Simulation summary

Crystal  Space group  Method  Specific heat at constant pressure at 300 K calculated with HSE06 [J/(mol K)]
CuInSe<sub>4</sub>Sn  Imma  hybrid HSE06, quasi-harmonic to first order, at constant pressure, with the electrons' part, if any  170.8
AlFeN<sub>2</sub>  P-4m2  hybrid HSE06, quasi-harmonic to first order, at constant pressure, with the electrons' part, if any  66.8
CrO<sub>6</sub>V<sub>2</sub>Zr  R3  hybrid HSE06, quasi-harmonic to first order, at constant pressure, with the electrons' part, if any  189